First-principles data

## GeMnO₃ ilmenite
HSE06 results
formation enthalpy: -1.84 eV/atom

## Lu2Ti0.2Sn1.8O7 in Fd-3m, random alloy
r2SCAN results
volume: 12.3 Å³ per atom

## Ag₂Ca₃Ge in P3̄m1
r2SCAN results
remark: metallic, and in good metals electrons carry most of the heat
K/μ: 1.66
longitudinal sound velocity: 4.19 km s⁻¹
transverse sound velocity: 2.42 km s⁻¹
Debye-averaged speed of sound: 2.69 km s⁻¹
ΘD: 276 K
minimum lattice thermal conductivity κ_min: 0.60 W/mK

## LaScAs in P4/nmm
r2SCAN+rVV10 results
unscreened free-electron (Drude) plasma energy: 2.23 eV
lowest principal unscreened plasma frequency: 1.95 eV
lowest bulk plasmon energy: 14.13 eV
solar energy absorption of an opaque layer: 57 %
daylight transmittance of a 10 nm film: 40 %
width of the energy range where the principal components of Re ε differ in sign: 0.00 eV